GGA-PBE gives Sc₃InN₄ in Pmmm a unit cell volume of 95.84 Å³, a number of formula units Z of 1 and a volume per atom of 11.98 Å³.
PBE+D3(BJ) predicts that Al₃P₂As in I4̄m2 has a unit cell volume (Z = 2) of 253.3 Å³ and a volume per atom of 21.11 Å³.
PBEsol+D3(BJ) predicts that Al2AsP in P-4m2 has a unit cell volume of 84.45 Å³ and a number of formula units Z of 1.
GGA-PBEsol gives RuPtAl₂ in P4/mmm a unit cell volume (4 atoms) of 54.10 Å³ and a volume per atom of 13.53 Å³.
r²SCAN gives Pt₃Ir in P6̄m2 a unit cell volume (4 atoms) of 60.45 Å³ and a volume per atom of 15.11 Å³.
MACE-MPA-0 (machine-learned potential) gives pyrite-type LiO₂ a unit cell volume (Z = 4) of 118.1 Å³ and a volume per atom of 9.842 Å³.
PET-OMat-S (machine-learned potential) gives A15 Ta a unit cell volume (8 atoms) of 148.8 Å³.
revPBE0 gives Pb₄SnSSe₄ in R3m a unit cell volume (hexagonal axes) of 869.2 Å³, a number of formula units Z of 3 and a volume per atom of 28.97 Å³.
r²SCAN predicts that Nb₄WMo₃ in P4/mmm has a unit cell volume (8 atoms) of 133.8 Å³.
r²SCAN predicts that K₂Ag₄S₃ in C2/m has a unit cell volume (36 atoms) of 824.4 Å³.
GGA-PBEsol gives ScInGaAl₂N₅ in C222₁ (remark: doubtful: it relaxed to a cell whose proportions differ from the given one's by over 8%) a unit cell volume of 490.4 Å³ and a number of formula units Z of 4.
r²SCAN predicts that Hf₂PtAu in Cmmm has a unit cell volume (8 atoms) of 150.2 Å³ and a volume per atom of 18.77 Å³.
r2SCAN+rVV10 gives MgTe in P3m1 a unit cell volume of 2136 Å³ and a number of formula units Z of 31.
r²SCAN predicts that BeZn₄S₅ in R3m has a unit cell volume (hexagonal axes, Z = 3) of 556.6 Å³.
MACE-MPA-0 (machine-learned potential) gives SrZrSb₂ in R3̄m a unit cell volume (hexagonal axes) of 366.6 Å³ and a number of atoms in the cell of 12.
r²SCAN gives Nb₄Si₃ in C2/c a unit cell volume of 1331 Å³ and a number of formula units Z of 12.
HSEsol gives Li3IrH6 in P-31m a unit cell volume of 100.7 Å³ and a number of formula units Z of 1.
GGA-PBE predicts that IrCu3 in R-3m has a unit cell volume (hexagonal axes, Z = 3) of 154.1 Å³.
GGA-PBEsol gives CdHg2ZnTe4 in I-4 a unit cell volume of 522.9 Å³, a number of formula units Z of 2 and a volume per atom of 32.68 Å³.
r²SCAN gives TiSiC₂ in Pmc2₁ a unit cell volume (Z = 2) of 91.64 Å³.
AM05 gives VFe in Pm-3m a unit cell volume of 22.73 Å³ and a number of atoms in the cell of 2.
vdW-DF-cx predicts that MoCrO₆ in Amm2 has a unit cell volume (16 atoms) of 219.7 Å³.
GGA-PBE gives Hg2Zn2S3Se in P3m1 a unit cell volume of 389.0 Å³ and a number of atoms in the cell of 16.
BLYP gives LaOs₂Al₂B in P4/mmm a unit cell volume of 105.9 Å³ and a number of atoms in the cell of 6.